Computed values

ordered Mg₀.₅Zn₀.₅Se (Pmn2₁) was studied in r²SCAN+rVV10, where its incompressibility equals 58 GPa. Mn3Fe5 (R32) was studied in PBEsol (remark: doubtful: the cell isn't fully relaxed), where its incompressibility equals 241 GPa.